Computed values

1. Ti2FeIr9 (space group P4/mmm): DFT-r2SCAN calculated band gap 0.0 eV
2. Fm-3m Rh(111) on Pnma SrV2O6(001): r²SCAN+rVV10 (remark: this method failed a lab check: work of separation) work of separation 1.20 J/m²
3. Bi5V3O15 (space group P1), temperature: 400: DFT-HSE06 lattice thermal conductivity along c at 400 K by the Boltzmann equation in HSE06 0.85 W/(m K)
4. Cu5Cr2O2(PO4)4 (space group C2): r²SCAN+U calculated least direct gap 0.86 eV
5. RbSn2Cl5 (space group I4/mcm): r²SCAN and r²SCAN+rVV10 (remark: has imaginary modes) electronic permittivity 3.92, refractive index 1.98, birefringence 0.257, reflectance below the gap 0.108, electronic polarisability 26.4 Å³ per formula unit, highest polar longitudinal frequency 264 cm-1
6. ordered AlP0.75As0.25 (space group P3m1): DFT-HSE06 lowest optical phonon at the zone centre (negative if imaginary) 72.22 cm⁻¹
7. FeAl3 (space group Cmcm): DFT-r2SCAN formation energy -0.2 eV per atom [experiment: FeAl3 (C2/m): formation enthalpy -112 kJ/mol, or -0.291 eV/atom]
8. sapphire (Al2O3), Ga substituting for Al next to the O self-interstitial: DFT-HSE06 net spin moment (charge +1) 1 μB, net spin moment (charge 0) 0 μB, net spin moment (charge -2) 0 μB